Computed values

DFT (r2SCAN) gives Ca₂Ni₃Pt (space group R-3m, no. 166) an incompressibility of 113 GPa.